When YScAlIn3Te6 [C2] is calculated with r2SCAN meta-GGA, the volume of the unit cell is 755.8 Å³ and the number of formula units Z is 2.
When Si4CGe3 [P3m1] is calculated with MS1, the volume of the unit cell is 147.6 Å³ and the number of atoms in the cell is 8.